{"formula": "LaCr(PO4)2", "sg": "P-3", "xc": "r2SCAN+U", "VB effective density of states at room temperature [cm^-3]": 4e+20, "separation of the two highest valence bands in the VBM spin channel [eV]": 0.01, "splitting between the highest spin-up and highest spin-down valence states [eV]": 0.84}